r²SCAN predicts that In3NP2 [P3m1] (-0.8% biaxial strain in the (0001) plane) has an ε_zz (z normal to the (0001) plane) of 0.468 %.

HSE06 gives the (100) facet of orthorhombic RuIn₃ intermetallic [No. 62] (10.9 Å thick layer) a calculated bandgap of 0.0 eV.

r2SCAN with HSE06 band edges predicts that Va_S in monoclinic Cu₂Al₂SeS₃ [No. 5] (Wyckoff position 4c at (0.25, 0.27, 0.74)) (remark: further charges may be stable) has a ZPL (h⁺ capture at q = -1) of 2.08 eV, a relaxation energy for hole capture in charge state -1 of 0.28 eV, a ⟨ħω⟩ (h⁺ capture, initial q = -1) of 29 meV, a lower-bound Huang-Rhys factor for capture of a hole by the defect with charge -1 of 9.7, a classical barrier ΔE_b for non-radiative hole capture in the -1 charge state of 2.89 eV and an E_em (radiative h⁺ capture, initial charge -1) of 1.80 eV.

r²SCAN gives orthorhombic V₃Mo₂Ru intermetallic [No. 65] a colour parameter L* of 82, a CIELAB a* of 0.00, a yellowness (b*) of 2 and a C* of 2.

r2SCAN with HSE06 band edges predicts that B on O's site in B-Ta2O5 [C2/c] (site 8f at 0.11 0.45 0.97) (remark: further charges may be stable) has a (+3/0) defect level above the top of the valence band of 3.98 eV, a (+3/0) defect level below the bottom of the conduction band of 0.71 eV, a (0/−2) defect level above the top of the valence band of 4.16 eV and a (0/−2) defect level below the bottom of the conduction band of 0.54 eV.

r2SCAN+U and HSE06 gives tetragonal MnHf(AsO₄)₂ [No. 119] a static dielectric constant of 12.

r²SCAN predicts that Nb2Pd [P4/nmm] has a V_zz(Pd) of -7.79 ×10²¹ V/m², an asymmetry parameter of the electric field gradient at Pd of 0.00, an abs(C_Q) for Pd of 124 MHz and a position of the highest-frequency peak in the palladium NQR spectrum of 37.3 MHz.

r2SCAN+U gives Co2Mn3Fe(PO4)6 [P1] a distance to the convex hull of 26 meV/atom and a ρ of 3.58 g/cc.

r2SCAN+SOC predicts that electron carriers in monoclinic osmium disilicide [No. 12] (remark: The undoped crystal's own electrons and holes change the coefficient by 10 μV/K or more up to 10²⁰ per cm³ at 300 K, up to 10²⁰ at 600 K and up to 10²¹ at 900 K, and the second set's often at heavier doping and lower temperature too. Those values, of which some even have their sign reversed, hang on the overlap, and on giving electrons and holes the same relaxation time. HSE06 gives these bands a gap of 0.24 eV) has a thermopower S with 1e+18 carriers/cm³ at 300 K of 42 μV/K, a thermopower S with 1e+19 carriers/cm³ at 300 K of 40 μV/K, a thermopower S with 1e+20 carriers/cm³ at 300 K of 24 μV/K and a thermopower S with 1e+21 carriers/cm³ at 300 K of -35 μV/K.

the study of a defect in DD-RSH-CAM (with r2SCAN's lattice and size correction) predicts that Va_As in tetragonal Li₆MgSiAs₄ [No. 121] has a donor ionisation energy E_C − E_D calculated with DD-RSH-CAM of 0.55 eV, a defect acceptor level above the VBM (DD-RSH-CAM) of 1.67 eV and a min(E_T − E_V, E_C − E_T) for the deepest defect level in DD-RSH-CAM of 0.55 eV.

r2SCAN+rVV10 gives C8H12CoN2O4S [Pmc21] a hole eff. mass (c direction) of 3.9 m_e and a hole effective mass along [010] of 13 m_e.

r²SCAN predicts that LiLa2Al3 [R-3m] has a mean net atomic charge of Li from Bader analysis of 0.83 e, a mean net atomic charge of La from Bader analysis of 0.99 e and a mean net atomic charge of Al from Bader analysis of -0.93 e.

r²SCAN gives the (102̄) facet of monoclinic potassium sodium iridium oxide (K₂Na₂IrO₄) [No. 14] (top layer K, then Na) an energy of occupied surface states above the valence band maximum of 0.11 eV and an azimuthally averaged tensile surface stress of 0.1 N/m.

r2SCAN+SOC predicts that tetragonal copper chromium telluride (Cu₂CrTe₄) [No. 121] has a magnetic anisotropy energy density of 3.90 MJ/m³ and a MCA energy of 4.5 meV per magnetic atom.

r²SCAN gives orthorhombic ZrTi₂ intermetallic [No. 63] a Ti–Ti nearest-neighbor distance of 2.87 Å and a closest Zr–Ti contact distance of 2.98 Å.

r2SCAN and r2SCAN+rVV10 gives rhombohedral magnesium telluride [No. 166] a static dielectric constant of 7. In experiments on MgTe (β, wurtzite, P63mc), the static permittivity is 6.1.

r²SCAN predicts that Mg4Pd2GeSi [P-6m2] has an unscreened Drude plasma frequency ħω_p of 4.75 eV, a lowest of the three principal unscreened plasma energies of 2.69 eV, an energy of the lowest-lying plasmon of 14.71 eV, a solar absorptance of an opaque sample of 45 %, a luminous transmittance T_lum for a 10 nm thin film of 22 % and a spectral width of the hyperbolic regime of 0.15 eV.

r2SCAN+rVV10 gives orthorhombic manganese tin selenide (MnSn₃Se₄) [No. 65] a largest spin magnetic moment in an atom-centered sphere of 4.44 μ_B.

HISS predicts that monoclinic K₆Ag₂IBr₃ [No. 5] (remark: doubtful) has a CBM effective mass of 0.70 m_e.

r2SCAN with HSE06 band edges predicts that Siᵢ in K2NiF4-type dicalcium silicate (growth conditions most conducive to defect formation) has a formation energy at the VBM for charge state -2 of 16.79 eV and a formation energy at the VBM for charge state -3 of 23.84 eV.

r²SCAN predicts that orthorhombic BaCa₆Mg₆ intermetallic [No. 71] (remark: metallic, and in good metals electrons carry most of the heat) has a B/G ratio of 1.94, a longitudinal sound velocity of 4.53 km s⁻¹, a transverse sound velocity of 2.50 km s⁻¹, an average sound velocity of 2.79 km s⁻¹, a Debye temperature θ_D of 255 K and a lower limit of lattice thermal conductivity of 0.50 W m⁻¹ K⁻¹.

r²SCAN predicts that rhombohedral K₂TiSi₃O₉ [No. 146] has a shear modulus of 43 GPa and a Young's modulus E of 101 GPa.

GGA-PBEsol predicts that fcc copper has a ρ of 9.33 g/cc, a signed distance to the hull of all other phases (positive above) of 0 meV/atom and a Fermi-level density of states of 0.30 per eV per atom. In the lab, it shows a density of 8940 kg/m³ (annealed).

r²SCAN predicts that tetragonal La₃Zn₂N₃P₂ [No. 139] has a volume per atom of 17 Å^3/atom.

r²SCAN predicts that Eu-151 Moessbauer spectrometry of orthorhombic LaEuPt₂ intermetallic [No. 38] has a europium isomer shift referenced to EuF₃ of -4.5 mm/s, a nuclear quadrupole coupling constant of europium of -1.56 mm/s, a V_zz(Eu) of -1.24 ×10²¹ V/m² and an asymmetry parameter of the electric field gradient at Eu of 0.69.

the study of a defect (r2SCAN+rVV10, against HSE06's band edges) predicts that Beᵢ in monoclinic Zn₃TeSe₂ [No. 9] has a defect formation energy at mid-gap under the most favorable growth conditions of 2.33 eV and a ΔE_f of the interstitial (E_F at mid-gap, μ of the pure element) of 2.10 eV.

r²SCAN predicts that orthorhombic TaRh₆In₅ intermetallic [No. 65] has a maximum ρλ over the transport axes of 41.5 ×10⁻¹⁶ Ω m².

r²SCAN gives Ba2SiO4 [P21/m] (at 300 K) a single-grain lattice thermal conductivity κ_l (a axis, 100 nm grain) of 1.1 W m⁻¹ K⁻¹, an intragranular κ_lat along the b axis (grain size 100 nm) of 1.1 W m⁻¹ K⁻¹ and a lattice thermal conductivity along the c axis within a single 100 nm grain of 1.3 W m⁻¹ K⁻¹.

r2SCAN shifted to the HSE06 gap predicts that GdNb2O6 [P-1] has a calculated absorption threshold measured from the band-gap energy of 0.03 eV, a photon energy at which the direct absorption coefficient reaches 10 μm⁻¹ of 1.53 eV, a direct optical absorption coefficient α at λ = 589 nm of 15 per μm and an ideal solar cell efficiency η (thickness L = 0.5 μm, direct absorption) of 30.6 %.

r2SCAN+rVV10 shifted to the HSE06 gap gives monoclinic Ba₆BiAs₂P [No. 14] a principal refractive index at 589 nm (11° from a) of 3.64, a 589 nm refractive index for polarization 22° off the c-axis of 3.76 and a RI at 589 nm (along b) of 3.78.

r²SCAN predicts that tetragonal rubidium strontium plutonium oxide (Rb₂SrPu₂O₇) [No. 139] has an electron effective mass for density of states calculations of 6.6 m_e, an electron effective density of states (Nc) at 300 K of 4.3e+20 cm^-3, an E(next same-spin CB) − E(lowest CB) of 0.07 eV, a hole effective mass of 5.9 m_e, a valence-band density-of-states effective mass of 13 m_e and an effective density of states in the valence band at 300 K of 1.2e+21 cm^-3.

r²SCAN gives monoclinic CsGaHP₃O₁₀ [No. 13] an electron effective mass for density of states calculations of 0.52 m_e, an electron effective density of states (Nc) at 300 K of 9.3e+18 cm^-3, an energy separation between the two lowest conduction bands of 1.11 eV, a hole effective mass of 3.3 m_e, a valence-band density-of-states effective mass of 2.8 m_e and an effective density of states in the valence band at 300 K of 1.1e+20 cm^-3.